Calculated properties

SrNb2 in Fd-3m by DFT-r2SCAN -> conventional cell volume (Z = 8) 599.8 Å³, volume per atom 24.99 Å³
4H-Au in P6_3/mmc by vdW-DF-cx -> conventional cell volume (4 atoms) 68.65 Å³
MnFePt2 in I-4m2 by PET-OMat-S (machine-learned potential) -> conventional cell volume 115.6 Å³, number of formula units Z 2
antifluorite K2Se by DFT-PBE -> conventional cell volume (12 atoms) 465.9 Å³
Cs3LiU2Te6 in C2/m by r2SCAN+rVV10 -> conventional cell volume 941.3 Å³, number of formula units Z 2
Al2Ga3N3P2 in R3m by DFT (LDA) -> conventional cell volume (hexagonal axes, Z = 3) 425.9 Å³, volume per atom 14.20 Å³
alpha-quartz GeO2 in P3_121 by BLYP -> conventional cell volume 134.9 Å³, number of atoms in the cell 9
CsLuS2O8 in P-3m1 by DFT-PBEsol -> conventional cell volume 215.6 Å³, number of formula units Z 1
KCuZnF6 in R-3 by DFT-r2SCAN -> conventional cell volume (hexagonal axes, Z = 6) 715.5 Å³
AlSiP in P3m1 by DFT-PBEsol -> conventional cell volume 122.4 Å³, number of formula units Z 2
Al4Si2C5 in R-3m by DFT-PBE -> conventional cell volume (hexagonal axes) 370.6 Å³, number of formula units Z 3
MgCdGeSiO6 in R3 by DFT-r2SCAN -> conventional cell volume (hexagonal axes) 301.7 Å³, number of formula units Z 3
Ca4LaB3O10 in Cm by DFT-PBEsol -> conventional cell volume (36 atoms) 458.4 Å³
Sc6Bi3SbTe2 in C2 by DFT-PBEsol (remark: doubtful: it relaxed to a cell whose proportions differ from the given one's by over 8%) -> conventional cell volume 607.2 Å³, number of formula units Z 2, volume per atom 25.30 Å³
Mn2FeCoNi12 in I4/mmm by PET-OMat-S (machine-learned potential) -> conventional cell volume 355.6 Å³, number of formula units Z 2
NiAs-type MgSe in P6_3/mmc by DFT-PBEsol -> conventional cell volume 81.23 Å³, number of atoms in the cell 4